Computed values

formula  space group  theory  result
Cu2ZnSnSeS3  Cm  r²SCAN  unit cell volume (16 atoms) 329.1 Å³
intermetallic BaSr4Ca8  C2/m  r²SCAN  cell volume 1267 Å³; number of formula units Z 2
PbCuOSe  P4/nmm  r²SCAN  cell volume 158.6 Å³; number of formula units Z 2
barium mercury fluoride BaHg2F6  I4/mmm  r²SCAN  conventional cell volume (18 atoms) 286.4 Å³
diamond-cubic Ge  -  PET-OMat-S (machine-learned potential)  unit cell volume (8 atoms) 191.9 Å³
Zn4SSe3  P-6m2  PBEsol  unit cell volume 175.1 Å³; number of formula units Z 1; volume per atom 21.89 Å³
lanthanum gallium oxide LaGa3O3  P-3m1  r²SCAN  cell volume 254.7 Å³; number of formula units Z 2
Mg2As2O7·2H2O  P21/c  r²SCAN  unit cell volume 697.7 Å³; number of formula units Z 4; volume per atom 10.26 Å³
Ag5AuInSn  I212121  PET-MAD-S 1.6 (machine-learned potential)  volume of the unit cell 599.2 Å³; number of formula units Z 4; volume per atom 18.73 Å³
intermetallic TiPdPt  Pnma  r²SCAN  unit-cell volume (12 atoms) 182.3 Å³; volume per atom 15.19 Å³
CeOF  P4/nmm  SevenNet-l3i5 (machine-learned potential)  unit cell volume 82.62 Å³; number of formula units Z 2; volume per atom 13.77 Å³
beta-NaFeO2-type MgSiN2  -  HSE06  unit cell volume 168.8 Å³; number of atoms in the cell 16; volume per atom 10.55 Å³
MgZrF6  Cmcm  r²SCAN  volume of the unit cell (Z = 4) 553.6 Å³
Zr6RuTeSe  P-6  PET-OMat-S (machine-learned potential)  unit cell volume (9 atoms) 188.1 Å³
Ni4AgCuSn2  Pm  PET-OMat-S (machine-learned potential)  unit cell volume 112.9 Å³; number of atoms in the cell 8; volume per atom 14.11 Å³
LiNiCuZnSb2  I212121  r²SCAN  volume of the conventional unit cell 420.5 Å³; number of atoms in the cell 24